First-principles data

Crystal, Space group, System, measured, Method, Result
Li2BaSiS4, I-42m, -, -, TASK, theoretical lowest direct bandgap 4.196 eV
silver dicyanamide, "Cmcm, #63", "+2% uniaxial deformation along [001], cell otherwise fixed", -, LAK, theoretical lowest direct bandgap 3.694 eV
Lu2AlNbO7, "Cm, #8", under biaxial strain of -0.8% in the (001) plane, -, HSE06@PBE, theoretical lowest direct bandgap 6.399 eV
BeZn3Se4, "P-4m2, #115", -, -, r2SCAN+D3(BJ), theoretical lowest direct bandgap 2.429 eV
Al4NP2As, R3m, at 6 GPa, -, DFT-HSE06, theoretical lowest direct bandgap 0.592 eV
C18H12N2O2, C2, -, -, non-SCC DFTB+LJ (tight binding), theoretical lowest direct bandgap 3.507 eV
KAlSe2, "I4/mcm, #140", -, -, DFT-HSE06, theoretical lowest direct bandgap 3.970 eV; median optical excitation energy 7.242 eV
γ-silicon nitride, "Fd-3m, #227", "+1.6% uniaxial deformation along [110], cell otherwise fixed", "unstrained Si3N4 (γ, spinel, Fd-3m): band gap 5.05 eV (direct)", DFT-r2SCAN, theoretical lowest direct bandgap 3.764 eV
Pb2ScBiO6, "Fm-3m, #225", same cell size and shape as Ba2ScBiO6, -, RS-DDH, theoretical lowest direct bandgap 3.361 eV
Pb4GeS3Se2, "I4mm, #107", -, -, DFT-r2SCAN, theoretical lowest direct bandgap 0.860 eV
HgZn2SSe2, "P3m1, #156", -, -, r2SCAN+D3(BJ)+SOC, theoretical lowest direct bandgap 0.435 eV
Ga3BP4, "P-4m2, #115", under biaxial strain of +1.5% in the (001) plane, -, DFT-HSE06, theoretical lowest direct bandgap 1.373 eV; ΔE vs. the undeformed cell 4.485 meV/atom; average of the two in-plane principal stresses (tension taken as positive) 2.615 GPa